DFT results

- SrLa2Pd4Ge4 (Immm): r2SCAN meta-GGA elastic tensor component C11 112 GPa, elastic tensor component C12 55.2 GPa, elastic tensor component C13 70.8 GPa, elastic tensor component C22 153 GPa, elastic tensor component C23 87.8 GPa, elastic tensor component C33 161 GPa